{"compound": "Ti3Co4As4", "space_group": "Pm", "method": "r2SCAN", "ΔE_f [eV per atom]": -0.6}
{"compound": "orthorhombic Ca1 Ni5", "space_group": "Imma", "method": "r2SCAN", "volume-normalised absorption cross-section of a small spherical particle in water over 400–700 nm [μm²/μm³]": 18, "volume-normalised absorption cross-section of a small spherical particle in water over 700–1350 nm [μm²/μm³]": 4.7}
{"compound": "R-3c Ga2O3(0001) on P3121 GaPO4(0001)", "method": "r2SCAN+rVV10", "shortest distance across the interface [angstrom]": 1.82, "interface dipole barrier [eV]": -2.37}
{"compound": "tetragonal C1 Ga2 Lu4", "space_group": "I4/mmm", "method": "SevenNet-0 (machine-learned potential)", "lowest zone-center optical phonon frequency (negative if imaginary) [cm⁻¹]": 36.63}
{"compound": "cubic Co1 Rh1 Sc1 Zr1", "space_group": "F-43m", "method": "r2SCAN", "remark": "metallic, and in good metals electrons carry most of the heat", "bulk modulus divided by modulus of rigidity": 2.12, "longitudinal acoustic velocity [km/s]": 5.58, "transverse wave speed c_T [km/s]": 3.01, "average elastic wave velocity v_m [km/s]": 3.35, "Debye temp. [K]": 390, "minimum lattice thermal conductivity [W/m-K]": 0.99}
{"compound": "orthorhombic As1 S3 Sc1", "space_group": "Pnma", "system": "nitrogen substituting for sulfur (NS), 4c site (0.3, 0.25, 0.21), most favorable growth conditions for this defect", "method": "r2SCAN+rVV10 with HSE06 band edges", "E_form at the VBM (q = +1) [eV]": 2.26, "E_form at the VBM (q = 0) [eV]": 3.28, "E_form at the VBM (q = -1) [eV]": 3.39}
{"compound": "orthorhombic Ge4 Pb1 Si10 Sn1", "space_group": "Amm2", "system": "+0.75% (010) biaxial strain", "method": "PBEsol", "remark": "doubtful: the gap is so narrow that the bands may be inverted", "harmonic average of the effective mass of holes over crystal directions [m_e]": 0.139}
{"compound": "tetragonal S1 Si1 Zr1", "space_group": "P4/nmm", "method": "BEEF-vdW", "ΔE_f [eV per atom]": -1.2}
{"compound": "tetragonal Al1 Cu1 Pt2", "space_group": "I4/mmm", "method": "HSE06", "density of states within about 0.2 eV of the Fermi energy [states/eV per atom]": 0.183, "mean Fermi speed [10⁵ m/s]": 12.53}
{"compound": "tetragonal Au1 Cu5 Ga2", "space_group": "I4/mmm", "method": "MACE-MPA-0 (machine-learned potential)", "ΔE_f [eV per atom]": -0.1}
{"compound": "trigonal Ba5 Be1 O66 Ta24", "space_group": "P3", "method": "r2SCAN", "theoretical energy band gap [eV]": 3.9}
{"compound": "tetragonal In6 Li1 Zr1", "space_group": "P4/mmm", "method": "optB88-vdW", "remark": "doubtful: it includes the strain energy of another functional's geometry", "ΔE_f [eV per atom]": -0.1}
{"compound": "Sr2NiWO6", "space_group": "C2/m", "method": "r2SCAN+U", "electron effective mass at 19° from the normal to the ab plane [m_e]": 2.8, "electron mass parallel to the b-axis [m_e]": 3.2, "electron effective mass at 19° from the a axis [m_e]": 3.5}
{"compound": "face-centered cubic Ar", "lab value": "a = 5.31 Å (fcc)", "method": "HSE06+D3", "remark": "doubtful: two programs disagree under rVV10", "a-axis length [angstrom]": 5.541, "average nearest-neighbor distance ⟨d_NN⟩ [angstrom]": 3.918}
{"compound": "La2CoTi3O10", "space_group": "I-4m2", "method": "r2SCAN+U shifted to the HSE06 gap", "index of refraction at 589 nm for light polarized perpendicular to the c-axis": 2.27, "n_c(589 nm)": 2.29}
{"compound": "hexagonal Ta2 Zr1", "space_group": "P6_3/mmc", "method": "r2SCAN", "Zr 4d contribution to N(E_F) in states per eV per Zr atom": 1.64, "Ta 5d contribution to N(E_F) in states per eV per Ta atom": 1.11}
{"compound": "TaRu3", "space_group": "Pnma", "method": "r2SCAN", "volume-normalised absorption cross-section of a small spherical particle in water over 400–700 nm [μm²/μm³]": 7.6, "volume-normalised absorption cross-section of a small spherical particle in water over 700–1350 nm [μm²/μm³]": 2.6}
{"compound": "GaCrS3", "space_group": "C2/c", "system": "at 600 K", "method": "r2SCAN", "phonon thermal conductivity [W/m-K]": 3.5, "lattice thermal conductivity without isotope scattering [W/m-K]": 3.5, "polycrystalline lattice thermal conductivity (100 nm grain size) [W/m-K]": 2.0, "lattice component of thermal diffusivity [mm²/s]": 1.7, "constant-volume heat capacity [MJ/(m³ K)]": 2.13, "anharmonic linewidth/frequency (heat-capacity-weighted, %)": 4.9}
{"compound": "WSb2S", "space_group": "C2/m", "method": "r2SCAN", "theoretical energy band gap [eV]": 0.0}
{"compound": "orthorhombic In2 Mg1 N4 Sn1", "space_group": "Pmm2", "method": "PET-MAD-S 1.6 (machine-learned potential)", "K_0 [GPa]": 143}
{"compound": "monoclinic Al2 Ba1 Mg2 N4", "space_group": "Cm", "method": "r2SCAN", "energy separation ΔE to the next valence band [eV]": 0.19}
{"compound": "Ba3SeF3", "space_group": "R-3", "method": "HSE06", "theoretical energy band gap [eV]": 0.9}
{"compound": "MgCoAs2O7", "space_group": "P21/c", "method": "r2SCAN+U", "largest local moment [μB]": 2.57, "magnetization [T]": 0.00, "energy of the lowest non-ferromagnetic order relative to the ferromagnetic state [meV per magnetic atom]": -1}
{"compound": "orthorhombic Ca1 O1 S1 Zn1", "space_group": "Cmc2_1", "method": "r2SCAN", "ε_inf": 4.31, "ε_ion": 5.46, "index of refraction (n)": 2.08, "linear birefringence": 0.143, "sub-bandgap reflectance": 0.122, "electronic polarizability [Å³ per formula unit]": 8.81}
{"compound": "rhombohedral Ca1 Mn4 Se8", "space_group": "R-3m", "method": "HSE06", "theoretical energy band gap [eV]": 0.0}
{"compound": "Zr6ON5", "space_group": "C2/m", "method": "r2SCAN", "luminous transmittance of a 10 nm thick film [%]": 47, "hyperbolic bandwidth [eV]": 0.00, "absorptive part ε_2 of the interband dielectric function averaged from 800 to 2500 nm": 45}
{"compound": "monoclinic N1 P2 Zr6", "space_group": "C2/m", "method": "r2SCAN", "elastic constant C46 [GPa]": 10.7}
{"compound": "triclinic C18 F10 S2", "space_group": "P-1", "method": "r2SCAN+rVV10", "avg. Bader charge (C) [e]": 0.33, "avg. Bader charge (S) [e]": 0.36, "avg. Bader charge (F) [e]": -0.67}
{"compound": "tetragonal As1 Cu3 Se4", "space_group": "I-42m", "system": "300 K", "lab value": "thermal conductivity 1.9 W/(m K) (300 K)", "method": "r2SCAN", "a-axis lattice thermal conductivity [W/m-K]": 4.5, "lattice thermal conductivity along the b axis [W/m-K]": 4.5, "c-axis phonon thermal conductivity k_ph [W/m-K]": 3.6}
{"compound": "Pb3SnBr6Cl2", "space_group": "C2/m", "method": "r2SCAN+rVV10", "avg. Bader charge (Pb) [e]": 1.26, "avg. Bader charge (Sn) [e]": 1.20, "avg. Bader charge (Br) [e]": -0.60, "avg. Bader charge (Cl) [e]": -0.68}
{"compound": "monoclinic Ba6 Ge2 O1", "space_group": "P2_1/c", "method": "r2SCAN", "shear modulus [GPa]": 12.0, "Young modulus [GPa]": 30.6, "Poisson ratio": 0.27, "ρ [g/cm^3]": 4.80, "K [GPa]": 22.2, "A_U": 0.37}
{"compound": "monoclinic Hf1 Mg3 N6 Ti2", "space_group": "C2/m", "method": "HSE06 + spin-orbit coupling", "undoped thermopower at 900 K with ∇T along the direction of best electrical conduction [μV/K]": -127, "Seebeck coefficient S of the undoped material at 900 K along the axis of second-highest conductivity [μV/K]": -122, "zero-doping Seebeck coefficient at 900 K in the third most conductive principal direction [μV/K]": -453}